Computed values

IMg [#194]
functional: r2SCAN+rVV10
calculated band gap: 1.4 eV

Pt₃Sn₄ [#166]
functional: r2SCAN
resistivity at 300 K (a): 11 μΩ cm
resistivity at 300 K (c): 26 μΩ cm

elpasolite F₆InK₂Na
functional: r2SCAN
remark: has imaginary modes; without LO-TO splitting
top optical phonon: 536 cm-1

Ba₃La₂SrTe₆ [#12]
functional: r2SCAN+rVV10
band centre from the Fermi level (filled shells, Te 5s): -11.89 eV
electrons per atom (filled shells, Te 5p): 5.0
band centre from the Fermi level (filled shells, Te 5p): -3.58 eV